When amorphous Si–As–Te–S (10 at.% Si, 5 at.% As, 50 at.% Te and 35 at.% S) is calculated with r²SCAN+rVV10 (remark: a learned potential made the glass; the alloy has partly unmixed), the vibrational entropy at 300 K is 4.88 k_B per atom and the energy of zero-point motion is 32.2 meV per atom.